When LaOBr(001) [P4/nmm]/Ir(100) [Fm-3m] is calculated with r2SCAN+rVV10 (remark: an idealized interface; this method failed its lab check), the inverse interface capacitance 1/Ci (ions frozen) is -1.7 m²/F and the interface contribution to EOT (frozen ions) is -0.6 Å.

We ran r2SCAN+rVV10 on Fm-3m HfO2(111) on monolayer WS2 (remark: an idealized interface; this method failed its lab check) and found that its inverse interface capacitance 1/Ci (ions frozen) is 11.8 m²/F and its interface contribution to EOT (frozen ions) is 4.1 Å.